cubic BaSrMgWO6 in F-43m, cubic by r2SCAN+SOC => spin splitting ΔEVB 0.00 meV, spin splitting of the conduction band 0.00 meV
monoclinic C10H18CaCl2F2N2O4 in P2_1, monoclinic by HSE06 => calculated minimum vertical gap between the valence and conduction bands 6.25 eV, calculated band gap including spin-orbit coupling 6.25 eV